Zn8Sc3Ti10Ta3O40 (Pm) was studied in r2SCAN meta-GGA, where its total spin moment equals 0.00 μB/formula unit. Within r2SCAN meta-GGA, Au2ZrAl (Fm-3m) is found to have a net magnetic moment of 0.00 μB/formula unit. orthorhombic YIrAs (Pnma) was studied in r2SCAN meta-GGA, where its net moment per formula unit equals 0.00 μB. Sr2MnWO6 (P21/c) was studied in DFT (PBEsol) (remark: not the ground state), where its total spin moment equals 4.96 μB/formula unit. Within r2SCAN meta-GGA, orthorhombic WNiB2 (Pmma) is found to have a total spin moment of 0.00 μB per formula unit. VFe4 (Fmmm) was studied in r2SCAN+rVV10 (remark: doubtful; other calculations of this phase find no net moment), where its total magnetic moment equals 8.61 μB per formula unit. Within r2SCAN meta-GGA, hexagonal YZrIn (P63/mmc) is found to have a net magnetic moment of 1.8 μB/formula unit. Within r2SCAN+U, rhombohedral Y2Cr3O12 (R32) is found to have a magnetic moment of 0.00 μB per formula unit. tetragonal CaIn4Pb4 (I4/mmm) was studied in r2SCAN meta-GGA, where its total spin moment equals 0.00 μB/formula unit. Within vdW-DF-cx, tetragonal HfSiTe (P4/nmm) is found to have a net moment per formula unit of 0.00 μB. Within DFT (PBEsol), Cr2Al3SiC (Fd-3m) is found to have a net moment of 0.00 μB/formula unit. Within r2SCAN meta-GGA, cubic Co7Au (Fm-3m) (remark: another spin order may be lower) is found to have a total spin moment per formula unit of 13.25 μB. Within r2SCAN+rVV10, monoclinic Co2As2TeSe (P21) is found to have a magnetic moment of 0.00 μB/formula unit. Within r2SCAN+rVV10, Ag3MnSe4 (I-42m) is found to have a total magnetic moment of 2.03 μB/formula unit. orthorhombic LuMn2B6 (Immm) was studied in DFT (PBEsol) (remark: other calculations of this phase find no net moment), where its total magnetic moment equals 1.08 μB per formula unit. Within r2SCAN meta-GGA, triclinic SrCu2RhN3 (P-1) is found to have a magnetic moment of 0.00 μB per formula unit. Within r2SCAN meta-GGA, L12 CrPt3 is found to have a magnetic moment per formula unit of 3.02 μB. Within r2SCAN+rVV10, β-GaO(OH) (Pmn21) is found to have a net magnetic moment of 0.00 μB/formula unit. Within r2SCAN meta-GGA, La3CuN3 (P4/mmm) is found to have a net magnetic moment per formula unit of 0.00 μB. K2NiF4-type Sr2HfO4 was studied in r2SCAN meta-GGA, where its total spin moment equals 0.00 μB/formula unit. hexagonal ZrMn6AlIn4Sn (P-6m2) was studied in BEEF-vdW (remark: another spin order may be lower), where its total spin moment equals 16.00 μB per formula unit. Within r2SCAN meta-GGA, orthorhombic Li4Lu2O5 (Cmmm) is found to have a net moment of 0.00 μB per formula unit. Within r2SCAN meta-GGA, tetragonal Y3ThP4 (I4/mmm) is found to have a net magnetic moment of 0.00 μB per formula unit. monoclinic Fe3Co3PdPt2Ni3 (Pm) was studied in WC (remark: another spin order may be lower), where its net magnetic moment per formula unit equals 15.74 μB.